First-principles data

[optB88-vdW] monoclinic Cu4Zn2Si2Se7S (space group Pm, monoclinic): calculated band-gap energy = 0.56 eV
[r2SCAN+U] MnInF4 (space group P-1): largest magnetic moment from the spin density integrated over an atomic sphere = 4.25 μB